First-principles data

crystal & space group & case & theory & remark & result & experimental value \\
\hline
V$_5$Fe$_4$Ru & #123 & - & r2SCAN meta-GGA & - & energy above hull (E$_{hull}$) 104 meV per atom; cohesive energy 4.94 eV per atom; total density of states (TDOS) at E$_F$ 0.99 per eV per atom; band value of the electronic specific heat coefficient 23.3 mJ/(mol K²); theoretical density 7.55 g/cc & - \\
SrIn$_6$Sn & #65 & - & r2SCAN meta-GGA & - & energy above hull (E$_{hull}$) 94 meV per atom; cohesive energy 2.60 eV per atom; total density of states (TDOS) at E$_F$ 0.48 per eV per atom; band value of the electronic specific heat coefficient 8.96 mJ/(mol K²); theoretical density 6.72 g/cc; E$_{form}$ (SOC) -0.167 eV per atom & - \\
LaIr$_2$Sn$_2$ & #11 & - & r2SCAN meta-GGA & - & energy above hull (E$_{hull}$) 19 meV per atom; cohesive energy 5.60 eV per atom; total density of states (TDOS) at E$_F$ 0.64 per eV per atom; band value of the electronic specific heat coefficient 7.50 mJ/(mol K²); theoretical density 11.35 g/cc; E$_{form}$ (SOC) -0.650 eV per atom & - \\
Rh$_2$VGe & #139 & - & r2SCAN meta-GGA & - & energy above hull (E$_{hull}$) 0.0 meV per atom; cohesive energy 5.40 eV per atom; total density of states (TDOS) at E$_F$ 0.39 per eV per atom; band value of the electronic specific heat coefficient 3.72 mJ/(mol K²); theoretical density 10.01 g/cc & - \\
B2 iron monosilicide & - & double counting: fixed, bands: pbesol, kelvin: 600 & PBEsol+DMFT at 600 K with a fixed double counting, paramagnetic & - & DMFT-calculated electronic gap of the paramagnet 0.0 eV; DMFT mass enhancement 1.30; DMFT electronic specific heat coefficient per formula unit 2.0 mJ/(mol K²); largest dynamically screened local magnetic moment along a single axis in the paramagnetic phase (DMFT) 0.10 μB; largest DMFT instantaneous local moment m$_{inst}$ along the spin quantisation axis 1.56 μB & FeSi (cubic, P213): band gap 0.06 eV (approximate, below 100 K; gap closes at higher temperature), Sommerfeld coefficient 5.1 mJ/(mol K²) (linear term below 0.1 K, from defect-induced carriers) \\
HfTiSn & #189 & - & PBEsol+DMFT & - & γ$_{el}$ 4.146 mJ/(mol K²) & - \\
MgRhGa & #187 & - & r2SCAN meta-GGA & - & energy above hull (E$_{hull}$) 64 meV per atom; cohesive energy 3.88 eV per atom; total density of states (TDOS) at E$_F$ 0.31 per eV per atom; band value of the electronic specific heat coefficient 2.22 mJ/(mol K²); theoretical density 6.90 g/cc & - \\
Sr$_2$Au$_2$Sb & #71 & - & r2SCAN+rVV10 & - & energy above hull (E$_{hull}$) 101 meV per atom; cohesive energy 3.72 eV per atom; total density of states (TDOS) at E$_F$ 0.40 per eV per atom; band value of the electronic specific heat coefficient 4.70 mJ/(mol K²); theoretical density 8.49 g/cc; E$_{form}$ (SOC) -0.852 eV per atom & - \\
gold oxychloride (AuOCl) & #148 & - & r2SCAN meta-GGA & - & constant-volume heat capacity at 50 K 20.4 J/(mol K); constant-volume heat capacity at 100 K 35.7 J/(mol K); constant-volume heat capacity at 200 K 52.8 J/(mol K); constant-volume heat capacity at 298 K 61.8 J/(mol K); constant-volume heat capacity at 600 K 70.8 J/(mol K); constant-volume heat capacity at 1000 K 73.5 J/(mol K) & - \\
NiAsTe4 & P2/m & - & r2SCAN+rVV10 & - & energy above hull (E$_{hull}$) 100 meV per atom; cohesive energy 3.03 eV per atom; total density of states (TDOS) at E$_F$ 0.58 per eV per atom; band value of the electronic specific heat coefficient 8.22 mJ/(mol K²); theoretical density 6.85 g/cc; E$_{form}$ (SOC) -0.044 eV per atom & - \\
Y2WCoSi2C & Cm & - & r2SCAN meta-GGA & - & energy above hull (E$_{hull}$) 75 meV per atom; cohesive energy 6.00 eV per atom; total density of states (TDOS) at E$_F$ 0.59 per eV per atom; band value of the electronic specific heat coefficient 9.73 mJ/(mol K²); theoretical density 7.02 g/cc; E$_{form}$ (SOC) -0.578 eV per atom & - \\
LaPdO3 & R-3c & - & r2SCAN meta-GGA & - & energy above hull (E$_{hull}$) 62 meV per atom; cohesive energy 5.44 eV per atom; total density of states (TDOS) at E$_F$ 0.30 per eV per atom; band value of the electronic specific heat coefficient 3.60 mJ/(mol K²); theoretical density 7.58 g/cc & - \\
Ta$_5$Te$_2$ & #139 & - & r2SCAN+rVV10 & - & energy above hull (E$_{hull}$) 0.0 meV per atom; cohesive energy 6.90 eV per atom; total density of states (TDOS) at E$_F$ 0.55 per eV per atom; band value of the electronic specific heat coefficient 9.10 mJ/(mol K²); theoretical density 13.01 g/cc; E$_{form}$ (SOC) -0.226 eV per atom & - \\
Co$_2$Ni$_6$Pt & #12 & - & r2SCAN meta-GGA & - & energy above hull (E$_{hull}$) 29 meV per atom; cohesive energy 4.81 eV per atom; total density of states (TDOS) at E$_F$ 0.92 per eV per atom; band value of the electronic specific heat coefficient 19.44 mJ/(mol K²); theoretical density 10.97 g/cc; E$_{form}$ (SOC) -0.023 eV per atom & - \\
PdAl$_2$ & #225 & - & r2SCAN meta-GGA & - & isotropically averaged linear thermal expansion coefficient (TEC) at 300 K 9.512 ×10⁻⁶ K⁻¹; mean Gruneisen parameter ⟨γ⟩ (300 K) 1.550; heat capacity at constant pressure (300 K) 70.02 J/(mol K); standard entropy at 298.15 K 85.95 J/(mol K) & - \\
Mo$_2$CrNiN & #123 & constrained to the Mo$_2$CrPtN lattice & PBEsol+DMFT & - & γ$_{el}$ 20.865 mJ/(mol K²) & - \\
TaNbP & #62 & - & r2SCAN meta-GGA & - & energy above hull (E$_{hull}$) 57 meV per atom; cohesive energy 6.74 eV per atom; total density of states (TDOS) at E$_F$ 0.50 per eV per atom; band value of the electronic specific heat coefficient 3.54 mJ/(mol K²); theoretical density 10.69 g/cc; E$_{form}$ (SOC) -0.820 eV per atom & - \\
Al$_2$CS & #115 & - & r2SCAN meta-GGA & - & standard entropy at 298.15 K 62.48 J/(mol K) & - \\
glassy Sb$_{24}$Te$_{26}$S$_{50}$ & - & - & r2SCAN+rVV10 & a learned potential made the glass & phonon contribution to the entropy at 300 K 4.85 k_B per atom; ZPE 28.7 meV per atom & - \\
L12 Pt3Pb & Pm-3m & - & a learned potential, harmonic, on a structure that the potential relaxed and DFT didn't & - & ω$_{upper}$/ω$_{lower}$ of the lowest phonon gap (MLIP, 1 if none) 1; E$_{ZP}$ (ML potential) 18.6 meV per atom; vibrational entropy at 298 K from a machine-learning potential 181.2 J/(mol K) & - \\
rhombohedral antimony selenide (Sb2Se3) & - & - & r2SCAN+rVV10 & - & constant-volume heat capacity at 50 K 65.0 J/(mol K); constant-volume heat capacity at 100 K 101.5 J/(mol K); constant-volume heat capacity at 200 K 118.0 J/(mol K); constant-volume heat capacity at 298 K 121.5 J/(mol K); constant-volume heat capacity at 600 K 124.0 J/(mol K); constant-volume heat capacity at 1000 K 124.5 J/(mol K) & Sb2Se3 (Pnma): heat capacity 29.871 cal/(mol K) (298 K) \\
YIrSi & #14 & - & r2SCAN meta-GGA & - & energy above hull (E$_{hull}$) 23 meV per atom; cohesive energy 6.42 eV per atom; total density of states (TDOS) at E$_F$ 0.28 per eV per atom; band value of the electronic specific heat coefficient 1.98 mJ/(mol K²); theoretical density 9.18 g/cc; E$_{form}$ (SOC) -1.110 eV per atom & - \\
Zr$_3$Ni$_5$ & #123 & - & r2SCAN meta-GGA & - & energy above hull (E$_{hull}$) 102 meV per atom; cohesive energy 5.39 eV per atom; total density of states (TDOS) at E$_F$ 0.56 per eV per atom; band value of the electronic specific heat coefficient 10.56 mJ/(mol K²); theoretical density 7.97 g/cc & - \\
UPuFeRu & #216 & - & r2SCAN meta-GGA & - & cohesive energy 5.07 eV per atom; total density of states (TDOS) at E$_F$ 0.88 per eV per atom; band value of the electronic specific heat coefficient 8.32 mJ/(mol K²); theoretical density 15.86 g/cc; E$_{form}$ (SOC) -0.194 eV per atom & - \\